Calculated properties

WNdN₃ in Pna2₁, gap: own, wavelength: 1550, thickness: 500; r²SCAN with independent particles and r²SCANh's gap, at 1550 nm (remark: 4f levels left out); refractive index at 1550 nm, if that lies below the direct gap: 3.30; birefringence at 1550 nm, if that lies below the direct gap: 0.284